DFT results

Crystal & Space group & Method & Remark & Result \\
\hline
strontium calcium bismuth oxide (Sr₇CaBi₁₂O₃₈) & R3 & r2SCANh & - & conventional cell volume (hexagonal axes) 2721 Å³; number of atoms in the cell 174 \\
TlAlMo2O8 & P-3m1 & DFT-r2SCAN & - & volume of the unit cell (Z = 1) 197.5 Å³ \\
Cu-Ag-Zn compound Cu₂AgZn₆ & C2/m & DFT-r2SCAN & - & cell volume V 245.7 Å³; number of formula units Z 2; volume per atom 13.65 Å³ \\
As2 Cs7 I2 Rb1 & Pm & DFT-r2SCAN & - & cell volume V 699.6 Å³; number of formula units Z 1 \\
RbAuS & Cmcm & PBEsol+D3(BJ) & - & cell volume 320.6 Å³; number of formula units Z 4 \\
potassium copper phosphide (K₂CuP) & Cmcm & DFT-PBE & - & unit cell volume 429.9 Å³; number of atoms in the cell 16; volume per atom 26.87 Å³ \\
molybdenum ruthenium nitride (Mo₃RuN₄) & P-3m1 & DFT-r2SCAN & - & conventional cell volume 79.62 Å³; number of atoms in the cell 8 \\
Ba2 Mn1 O6 Se1 & P4/mmm & DFT-HSE06 & not the ground state & unit cell volume (10 atoms) 128.5 Å³ \\
VInSbF6 & P3 & DFT-r2SCAN & doubtful: two programs disagree under PBEsol & unit cell volume (9 atoms) 163.8 Å³ \\
scandium aluminum tungsten oxide (ScAlWO₆) & P-31c & DFT-r2SCAN & - & cell volume 193.2 Å³; number of formula units Z 2 \\
Mo-W-Ir-Co compound MoWIr₂Co₄ & Amm2 & DFT-PBEsol & - & unit cell volume 197.5 Å³; number of atoms in the cell 16; volume per atom 12.35 Å³ \\
Fe-Ga compound Fe₁₃Ga₃ & Pm-3m & DFT-r2SCAN & - & unit cell volume 192.6 Å³; number of atoms in the cell 16 \\
platinum aluminum oxide (PtAlO₄) & Cmmm & WC & - & cell volume V 119.0 Å³; number of formula units Z 2; volume per atom 9.919 Å³ \\
strontium calcium iridium oxide (Sr₃CaIr₂O₉) & P2₁/c & DFT-r2SCAN & - & volume of the unit cell 790.8 Å³; number of formula units Z 4 \\
gold cadmium iodide (Au₂CdI₄) & I-42m & BEEF-vdW & - & cell volume V (14 atoms) 563.0 Å³; volume per atom 40.22 Å³ \\
cadmium magnesium zinc telluride (Cd₂MgZn₅Te₈) & Cm & DFT-PBEsol & - & unit cell volume 962.3 Å³; number of formula units Z 2 \\
half-Heusler HfNiSn & - & r2SCAN+rVV10 & - & volume of the conventional unit cell (12 atoms) 222.0 Å³ \\
zirconium selenide (Zr₂Se₃) & C2/m & r2SCAN+rVV10 & - & unit cell volume (Z = 4) 457.6 Å³ \\
Pt-Ag compound PtAg & Fddd & HISS & - & unit cell volume (Z = 8) 258.5 Å³ \\
Ag1 As1 Cu2 S4 & Pmn2₁ & PET-OMat-S (machine-learned potential) & - & unit-cell volume 319.3 Å³; number of atoms in the cell 16; volume per atom 19.95 Å³ \\
Na-Cu compound NaCu₂ & Fd-3m & vdW-DF3-opt1 & - & cell volume V (24 atoms) 356.8 Å³; volume per atom 14.87 Å³ \\
Mn5Fe2S8 & P-42m & DFT-r2SCAN & - & unit cell volume 318.8 Å³; number of atoms in the cell 15 \\
platinum sulfide (PtS₂) & P-3m1 & DFT (LDA) & - & cell volume V (3 atoms) 49.61 Å³ \\
iron aluminum germanide (FeAlGe) & I4mm & DFT-PBEsol & - & cell volume (Z = 2) 77.17 Å³ \\